Simulation summary

compound, space group, method, remark, result
beta-PtO2, -, r2SCAN + spin-orbit coupling, "The undoped crystal's own electrons and holes change the coefficient by 10 μV/K or more up to 10¹⁸ per cm³ at 600 K and up to 10²⁰ at 900 K, and the second set's often at heavier doping and lower temperature too. Those values, of which some even have their sign reversed, hang on the gap, and on giving electrons and holes the same relaxation time. r2SCAN usually makes a gap too narrow. HSE06 gives these bands a gap of 2.04 eV", undoped carriers of each sign (600 K) 3.6e+17 per cm³; undoped carriers of each sign (900 K) 9.9e+18 per cm³
YPS, "Pnma, No. 62", HSE06 + spin-orbit coupling, -, undoped carriers of each sign (600 K) 2.6e+16 per cm³; undoped carriers of each sign (900 K) 8.2e+17 per cm³
As2Se2S, "R-3m, No. 166", HSE06 + spin-orbit coupling, -, undoped carriers of each sign (600 K) 1.1e+16 per cm³; undoped carriers of each sign (900 K) 4e+17 per cm³
AuIrSe2, R-3m, r2SCAN + spin-orbit coupling, "The undoped crystal's own electrons and holes change the coefficient by 10 μV/K or more up to 10¹⁸ per cm³ at 600 K and up to 10¹⁹ at 900 K, and the second set's often at heavier doping and lower temperature too. Those values, of which some even have their sign reversed, hang on the gap, and on giving electrons and holes the same relaxation time. r2SCAN usually makes a gap too narrow. HSE06 gives these bands a gap of 1.40 eV", undoped carriers of each sign (600 K) 9.7e+16 per cm³; undoped carriers of each sign (900 K) 2.2e+18 per cm³
LaAg5F8, I-4m2, r2SCAN + spin-orbit coupling, "The undoped crystal's own electrons and holes change the coefficient by 10 μV/K or more up to 10¹⁹ per cm³ at 900 K, and the second set's often at heavier doping and lower temperature too. Those values hang on the gap, and on giving electrons and holes the same relaxation time. r2SCAN usually makes a gap too narrow. HSE06 gives these bands a gap of 2.62 eV; The holes are so heavy that they may hop rather than move in bands, which the calculation assumes", undoped carriers of each sign (900 K) 1.7e+17 per cm³
LaMg3Sb3, "R-3, No. 148", HSE06 + spin-orbit coupling, -, undoped carriers of each sign (600 K) 5.9e+15 per cm³; undoped carriers of each sign (900 K) 2.7e+17 per cm³
ErPdSb, F-43m, r2SCAN + spin-orbit coupling, "The undoped crystal's own electrons and holes change the coefficient by 10 μV/K or more up to 10¹⁸ per cm³ at 300 K, up to 10¹⁹ at 600 K and up to 10²⁰ at 900 K, and the second set's often at heavier doping and lower temperature too. Those values hang on the gap, and on giving electrons and holes the same relaxation time. In the DFT code and without spin-orbit coupling, HSE06 gives these bands a gap of 0.43 eV", undoped carriers of each sign (300 K) 3.9e+17 per cm³; undoped carriers of each sign (600 K) 8.1e+18 per cm³; undoped carriers of each sign (900 K) 2.9e+19 per cm³
triclinic NbS3, -, HSE06 + spin-orbit coupling, -, undoped carriers of each sign (600 K) 7.6e+15 per cm³; undoped carriers of each sign (900 K) 4.5e+17 per cm³
Bi6GeSe10, "R-3m, No. 166", r2SCAN + spin-orbit coupling, "The undoped crystal's own electrons and holes change the coefficient by 10 μV/K or more up to 10¹⁸ per cm³ at 300 K, up to 10¹⁹ at 600 K and up to 10²⁰ at 900 K, and the second set's often at heavier doping and lower temperature too. Those values, of which some even have their sign reversed, hang on the gap, and on giving electrons and holes the same relaxation time. r2SCAN usually makes a gap too narrow. HSE06 gives these bands a gap of 0.18 eV", undoped carriers of each sign (300 K) 3.3e+17 per cm³; undoped carriers of each sign (600 K) 4.2e+18 per cm³; undoped carriers of each sign (900 K) 1.8e+19 per cm³
β-CdUO4, -, r2SCAN + spin-orbit coupling, "The holes are so heavy that they may hop rather than move in bands, which the calculation assumes", undoped carriers of each sign (900 K) 1.8e+16 per cm³
HgCdTe2, "R3m, No. 160", HSE06 + spin-orbit coupling, -, undoped carriers of each sign (300 K) 2.9e+15 per cm³; undoped carriers of each sign (600 K) 2.1e+17 per cm³; undoped carriers of each sign (900 K) 1.2e+18 per cm³
Sn2Sb2Te4S, "P-3m1, No. 164", HSE06 + spin-orbit coupling, -, undoped carriers of each sign (300 K) 6.5e+16 per cm³; undoped carriers of each sign (600 K) 1.1e+18 per cm³; undoped carriers of each sign (900 K) 6.5e+18 per cm³
Zn2Sn2As3N, "C2, No. 5", HSE06 + spin-orbit coupling, -, undoped carriers of each sign (300 K) 1.1e+16 per cm³; undoped carriers of each sign (600 K) 4.9e+17 per cm³; undoped carriers of each sign (900 K) 2.5e+18 per cm³
InAl3Te4, "P63mc, No. 186", HSE06 + spin-orbit coupling, -, undoped carriers of each sign (600 K) 2.8e+14 per cm³; undoped carriers of each sign (900 K) 3.3e+16 per cm³